Computed values

Formula & Space group & Theory & F 2p electron count per atom (filled states) & F 2p-band center vs. VBM (occupied states) [eV] \\
\hline
In$_3$O$_4$F & Cc & DFT-r2SCAN & 5.5 & -4.36 \\